Simulation summary

ε-iron | r2SCAN meta-GGA | volume of the conventional unit cell 19.73 Å³ | number of atoms in the cell 2
orthorhombic Mo3S8W in Pmm2, orthorhombic | rev-vdW-DF2 | unit cell volume 214.6 Å³ | number of formula units Z 1
triclinic C2Cl10O2Pt5 in P1, triclinic | r2SCAN+D4 | cell volume V 436.1 Å³ | number of formula units Z 1
orthorhombic Ni2O6SiTi in Pna21, orthorhombic | r2SCAN+U | cell volume V 418.0 Å³ | number of formula units Z 4
cubic NbV4Zr in F-43m, cubic | optPBE-vdW | unit-cell volume (24 atoms) 381.6 Å³
tetragonal FeIn3 in P42/mnm, tetragonal | r2SCAN meta-GGA (remark: doubtful: a missing or small moment may come from starting with too little spin, or none) | unit cell volume (16 atoms) 333.0 Å³ | volume per atom 20.81 Å³
monoclinic AlCsTe2 in C2/c, monoclinic | DFT (PBEsol) | unit cell volume (Z = 4) 633.7 Å³
monoclinic MoReTe4 in Cm, monoclinic | rev-vdW-DF2 | volume of the unit cell (Z = 2) 309.2 Å³
AgPd(IO3)3 in P-1 | revPBE+D3 | volume of the unit cell 437.9 Å³ | number of formula units Z 2
hexagonal MoN2Ru in P63/mmc, hexagonal | DFT (PBE) | unit cell volume 80.31 Å³ | number of atoms in the cell 8
monoclinic AuC2CoSe2 in Pc, monoclinic | PET-OMat-S (machine-learned potential) | unit-cell volume 164.0 Å³ | number of formula units Z 2
monoclinic C2MnSc2 in C2/m, monoclinic | r2SCAN meta-GGA | conventional cell volume 263.3 Å³ | number of atoms in the cell 20 | volume per atom 13.17 Å³